crystal, symmetry, case, theory, remark, result
trirutile Li2GeF6, -, "S(F), on the 8j site with fractional coordinates 0.31, 0.31, 0.35", r2SCAN with HSE06 band edges, further charges may be stable, unpaired electron count at charge +3 0.00; unpaired electron count at charge +2 1; unpaired electron count at charge +1 0.00; unpaired electron count at charge 0 1; unpaired electron count at charge -1 0.00
chalcopyrite AgAlSe2, I-42d, -2% uniaxial strain along [100], GGA-PBEsol, without LO-TO splitting, highest phonon wavenumber at q = 0 (without LO–TO splitting) 354 cm⁻¹
YV2Al20, Fd-3m, -, r²SCAN, -, N_4d(EF) of Y in states/(eV·Y atom) 0.50; N_3d(EF) of V in states/(eV·V atom) 0.76; N_3p(EF) of Al in states/(eV·Al atom) 0.18
Ba1 O12 Sc2 Se4, P-1, -, r²SCAN, -, shear modulus 22.6 GPa; elastic modulus 57.6 GPa; transverse contraction ratio 0.27; density 4.05 g/cm3; bulk modulus −V(∂P/∂V) 37.4 GPa; A^U 2.0